DFT results

Compound & Symmetry & Functional & Result \\
\hline
KPZn & R3̄m, #166 & r2SCAN+rVV10 & unit cell volume (hexagonal axes) 453.2 Å³; number of atoms in the cell 18 \\
LiFeNbO4 & Imma & revPBE & unit cell volume (28 atoms) 333.8 Å³ \\